La3Y2Sb3 (space group P63/mcm, hexagonal) by r2SCAN+rVV10 => max. atomic-sphere spin moment m_s 0.33 μB
Y5Sc3 (space group P4mm) by r²SCAN => max. atomic-sphere spin moment m_s 0.67 μB
HfVTe4 (space group C2/m, monoclinic) by r2SCAN+rVV10 => max. atomic-sphere spin moment m_s 1.76 μB
NaGdGe2O6 (space group C2/c) by r²SCAN => max. atomic-sphere spin moment m_s 6.82 μB
NbCrAlC (space group P63mc, hexagonal) by r²SCAN => max. atomic-sphere spin moment m_s 1.79 μB, energy difference E_non-AM − E_AM between the most stable non-altermagnetic and altermagnetic orders -22 meV per magnetic atom
Ni9Ga2Sb (space group P4/mmm) by r²SCAN => max. atomic-sphere spin moment m_s 0.36 μB
CsLiCoSe2 (space group I-4m2, tetragonal) by r2SCAN+rVV10 => max. atomic-sphere spin moment m_s 2.33 μB
Nb6FeRu5 (space group C2/m, monoclinic) by r²SCAN => max. atomic-sphere spin moment m_s 2.28 μB
EuIrSn2 (space group Cmcm) by r²SCAN => max. atomic-sphere spin moment m_s 6.77 μB
Sc7Cl12 (space group R3, rhombohedral) by r²SCAN => max. atomic-sphere spin moment m_s 0.52 μB
Fe2Pd5Cu (space group I4/mmm, tetragonal) by r²SCAN => max. atomic-sphere spin moment m_s 3.58 μB, energy difference E_non-AM − E_AM between the most stable non-altermagnetic and altermagnetic orders -138 meV per magnetic atom
CaGe2VO6 (space group C2/c, monoclinic) by r2SCAN+U => max. atomic-sphere spin moment m_s 2.22 μB
MnZrSnO6 (space group P42nm, tetragonal) by r2SCAN+U => max. atomic-sphere spin moment m_s 2.65 μB, energy difference E_non-AM − E_AM between the most stable non-altermagnetic and altermagnetic orders -5.9 meV per magnetic atom
Ba2Mn3(SeO3)6 (space group P21/c, monoclinic) by r2SCAN+U => max. atomic-sphere spin moment m_s 4.28 μB, energy difference E_non-AM − E_AM between the most stable non-altermagnetic and altermagnetic orders -4.4 meV per magnetic atom
Cr2MnGaN (space group Pmm2, orthorhombic) by r²SCAN => max. atomic-sphere spin moment m_s 3.12 μB
Hf3VRh2 (space group P4/mmm) by r²SCAN => max. atomic-sphere spin moment m_s 1.92 μB
tavorite LiMn(PO4)(OH) by r2SCAN+U => max. atomic-sphere spin moment m_s 3.40 μB
FeRh4Ga3 (space group P4/mmm, tetragonal) by r²SCAN => max. atomic-sphere spin moment m_s 3.40 μB
LiMnI3 (space group C2/m, monoclinic) by r2SCAN+U+rVV10 => max. atomic-sphere spin moment m_s 4.50 μB
Zr2FeGa8 (space group P4/mmm, tetragonal) by r²SCAN => max. atomic-sphere spin moment m_s 1.58 μB
ordered Hf0.25Ti0.75In (space group Pmma, orthorhombic) by r²SCAN => max. atomic-sphere spin moment m_s 0.93 μB, energy difference E_non-AM − E_AM between the most stable non-altermagnetic and altermagnetic orders -13 meV per magnetic atom
Rb2CdNiF6 (space group Fm-3m) by r2SCAN+U => max. atomic-sphere spin moment m_s 1.75 μB
Cu2NiTi3S8 (space group R-3m, rhombohedral) by r²SCAN => max. atomic-sphere spin moment m_s 1.28 μB
AuAlCr4S8 (space group F-43m, cubic) by r²SCAN => max. atomic-sphere spin moment m_s 2.74 μB, energy difference E_non-AM − E_AM between the most stable non-altermagnetic and altermagnetic orders -46 meV per magnetic atom